Computed values

| Crystal | Space group | Method | Result |
|---|---|---|---|
| hexagonal Nb₅ZnSn₃ | P6₃/mcm | r²SCAN | formation energy relative to the convex hull 0.0 meV/atom; energy of cohesion 5.03 eV/atom; Fermi-level density of states 0.63 per eV per atom; γ_band 13.32 mJ/(mol K²); density 8.83 g/cm³; ΔH_f (incl. SOC) -0.212 eV/atom |
| orthorhombic CaYPd₂In₄ | Amm2 | r²SCAN | formation energy relative to the convex hull 12 meV/atom; energy of cohesion 3.73 eV/atom; Fermi-level density of states 0.43 per eV per atom; γ_band 8.16 mJ/(mol K²); density 7.44 g/cm³ |
| trigonal YCu₂AgP₂ | P-3m1 | r²SCAN | formation energy relative to the convex hull 65 meV/atom; energy of cohesion 4.22 eV/atom; Fermi-level density of states 0.08 per eV per atom; γ_band 1.20 mJ/(mol K²); density 6.50 g/cm³ |
| hexagonal BaSrPd₄Sn₂ | P-6m2 | r²SCAN | formation energy relative to the convex hull 19 meV/atom; energy of cohesion 4.08 eV/atom; Fermi-level density of states 0.56 per eV per atom; γ_band 10.56 mJ/(mol K²); density 7.38 g/cm³; ΔH_f (incl. SOC) -0.728 eV/atom |
| tetragonal Nb₂MoCo | P4/mmm | r²SCAN | formation energy relative to the convex hull 33 meV/atom; energy of cohesion 5.90 eV/atom; Fermi-level density of states 0.54 per eV per atom; γ_band 5.12 mJ/(mol K²); density 9.01 g/cm³ |
| tetragonal Sr₂AuIn₈ | P4/mmm | r²SCAN | formation energy relative to the convex hull 82 meV/atom; energy of cohesion 2.75 eV/atom; Fermi-level density of states 0.48 per eV per atom; γ_band 12.4 mJ/(mol K²); density 7.28 g/cm³; ΔH_f (incl. SOC) -0.373 eV/atom |
| hexagonal Zr₃Ir₂Sn₃ | P-62m | r²SCAN | formation energy relative to the convex hull 94 meV/atom; energy of cohesion 5.82 eV/atom; Fermi-level density of states 0.58 per eV per atom; γ_band 11.04 mJ/(mol K²); density 10.4 g/cm³; ΔH_f (incl. SOC) -0.672 eV/atom |
| monoclinic Cs₂CrU₂S₆ | C2/m | r²SCAN+rVV10 | formation energy relative to the convex hull 56 meV/atom; energy of cohesion 4.82 eV/atom; Fermi-level density of states 0.27 per eV per atom; γ_band 7.0 mJ/(mol K²); density 5.03 g/cm³ |
| hexagonal YPd₆Sn₄ | P-6m2 | r²SCAN | formation energy relative to the convex hull 45 meV/atom; energy of cohesion 4.42 eV/atom; Fermi-level density of states 0.55 per eV per atom; γ_band 14.2 mJ/(mol K²); density 9.52 g/cm³; ΔH_f (incl. SOC) -0.621 eV/atom |
| monoclinic Zr₂Ti₃Ni₂ | C2/m | r²SCAN | formation energy relative to the convex hull 55 meV/atom; energy of cohesion 5.18 eV/atom; Fermi-level density of states 0.88 per eV per atom; γ_band 14.42 mJ/(mol K²); density 6.19 g/cm³ |
| hexagonal Ba₂Ag₁₂In₇ | P-6 | r²SCAN | formation energy relative to the convex hull 46 meV/atom; energy of cohesion 2.82 eV/atom; Fermi-level density of states 0.29 per eV per atom; γ_band 14.5 mJ/(mol K²); density 8.35 g/cm³ |
| tetragonal Pd₂Pt₅Al | I4/mmm | r²SCAN | formation energy relative to the convex hull 0.0 meV/atom; energy of cohesion 5.42 eV/atom; Fermi-level density of states 0.87 per eV per atom; γ_band 16.40 mJ/(mol K²); density 16.93 g/cm³; ΔH_f (incl. SOC) -0.382 eV/atom |
| hexagonal Y₂RhGa₃ | P6₃/mmc | r²SCAN | formation energy relative to the convex hull 65 meV/atom; energy of cohesion 4.50 eV/atom; Fermi-level density of states 0.47 per eV per atom; γ_band 6.60 mJ/(mol K²); density 7.26 g/cm³ |
| monoclinic SrMgGa | C2/m | r²SCAN | formation energy relative to the convex hull 35 meV/atom; energy of cohesion 2.46 eV/atom; Fermi-level density of states 0.58 per eV per atom; γ_band 4.11 mJ/(mol K²); density 3.60 g/cm³ |
| orthorhombic AgI₂Cl₄ | Imm2 | r²SCAN+rVV10 | formation energy relative to the convex hull 80 meV/atom; energy of cohesion 1.94 eV/atom; Fermi-level density of states 0.48 per eV per atom; γ_band 7.91 mJ/(mol K²); density 3.99 g/cm³; ΔH_f (incl. SOC) -0.336 eV/atom |
| orthorhombic Ag₄AuGa | Amm2 | r²SCAN | formation energy relative to the convex hull 55 meV/atom; energy of cohesion 2.98 eV/atom; Fermi-level density of states 0.24 per eV per atom; γ_band 3.48 mJ/(mol K²); density 11.3 g/cm³; ΔH_f (incl. SOC) -0.023 eV/atom |
| orthorhombic W₆MoCr | Cmmm | r²SCAN | formation energy relative to the convex hull 72 meV/atom; energy of cohesion 7.05 eV/atom; Fermi-level density of states 0.41 per eV per atom; γ_band 7.68 mJ/(mol K²); density 16.87 g/cm³ |
| orthorhombic Y₆Mg₅Al | Cmmm | r²SCAN | formation energy relative to the convex hull 2 meV/atom; energy of cohesion 3.25 eV/atom; Fermi-level density of states 0.98 per eV per atom; γ_band 27.6 mJ/(mol K²); density 3.51 g/cm³ |
| tetragonal MgTaN₂ | I4₁/amd | r²SCAN | formation energy relative to the convex hull 72 meV/atom; energy of cohesion 6.10 eV/atom; Fermi-level density of states 0.20 per eV per atom; γ_band 1.92 mJ/(mol K²); density 9.53 g/cm³; ΔH_f (incl. SOC) -1.287 eV/atom |
| hexagonal NaLaGa₄ | P-6m2 | r²SCAN | formation energy relative to the convex hull 5 meV/atom; energy of cohesion 3.25 eV/atom; Fermi-level density of states 0.04 per eV per atom; γ_band 0.66 mJ/(mol K²); density 5.76 g/cm³ |
| tetragonal SrCuSn₃ | I4mm | r²SCAN | formation energy relative to the convex hull 36 meV/atom; energy of cohesion 3.43 eV/atom; Fermi-level density of states 0.26 per eV per atom; γ_band 3.05 mJ/(mol K²); density 6.50 g/cm³; ΔH_f (incl. SOC) -0.337 eV/atom |
| YSc2Au4Zn | R-3m | r²SCAN | formation energy relative to the convex hull 78 meV/atom; energy of cohesion 4.16 eV/atom; Fermi-level density of states 0.39 per eV per atom; γ_band 7.28 mJ/(mol K²); density 10.91 g/cm³; ΔH_f (incl. SOC) -0.773 eV/atom |
| tetragonal Mg₂CuAl | P4mm | r²SCAN | formation energy relative to the convex hull 107 meV/atom; energy of cohesion 2.78 eV/atom; Fermi-level density of states 0.33 per eV per atom; γ_band 3.08 mJ/(mol K²); density 3.34 g/cm³ |
| orthorhombic Ba₃Ni₂Al₂ | Pbcm | r²SCAN | formation energy relative to the convex hull 300 meV/atom; energy of cohesion 3.32 eV/atom; Fermi-level density of states 0.72 per eV per atom; γ_band 11.97 mJ/(mol K²); density 5.06 g/cm³ |
| orthorhombic Ta₃WB₄ | Amm2 | r²SCAN | formation energy relative to the convex hull 1 meV/atom; energy of cohesion 7.84 eV/atom; Fermi-level density of states 0.27 per eV per atom; γ_band 5.12 mJ/(mol K²); density 14.55 g/cm³; ΔH_f (incl. SOC) -0.763 eV/atom |
| tetragonal Li₂Mg₂PdCuSn₂ | P-4m2 | r²SCAN | formation energy relative to the convex hull 6 meV/atom; energy of cohesion 3.07 eV/atom; Fermi-level density of states 0.20 per eV per atom; γ_band 3.68 mJ/(mol K²); density 5.88 g/cm³; ΔH_f (incl. SOC) -0.431 eV/atom |
| trigonal UPd₂P₂ | P-3m1 | r²SCAN | formation energy relative to the convex hull 0.0 meV/atom; energy of cohesion 4.98 eV/atom; Fermi-level density of states 0.60 per eV per atom; γ_band 7.10 mJ/(mol K²); density 9.55 g/cm³; ΔH_f (incl. SOC) -0.891 eV/atom |
| cubic CuPd₅Te₈ | F-43m | r²SCAN+rVV10 | formation energy relative to the convex hull 47 meV/atom; energy of cohesion 3.60 eV/atom; Fermi-level density of states 0.60 per eV per atom; γ_band 19.7 mJ/(mol K²); density 7.72 g/cm³; ΔH_f (incl. SOC) -0.281 eV/atom |
| CoPt4 | I4/mmm | r²SCAN | formation energy relative to the convex hull 31 meV/atom; energy of cohesion 5.57 eV/atom; Fermi-level density of states 1.04 per eV per atom; γ_band 12.25 mJ/(mol K²); density 19.18 g/cm³; ΔH_f (incl. SOC) -0.075 eV/atom |
| orthorhombic Sr₃Pt₃Zn₈ | Immm | r²SCAN | formation energy relative to the convex hull 78 meV/atom; energy of cohesion 2.93 eV/atom; Fermi-level density of states 0.41 per eV per atom; γ_band 13.6 mJ/(mol K²); density 7.90 g/cm³; ΔH_f (incl. SOC) -0.473 eV/atom |
| hexagonal Sr₂PdIn₃ | P6₃/mmc | r²SCAN | formation energy relative to the convex hull 68 meV/atom; energy of cohesion 3.08 eV/atom; Fermi-level density of states 0.43 per eV per atom; γ_band 6.12 mJ/(mol K²); density 6.64 g/cm³ |
| Gd3Ag2Al7 | R-3m | r²SCAN | formation energy relative to the convex hull 0.0 meV/atom; energy of cohesion 4.07 eV/atom; Fermi-level density of states 0.34 per eV per atom; γ_band 9.6 mJ/(mol K²); density 6.19 g/cm³ |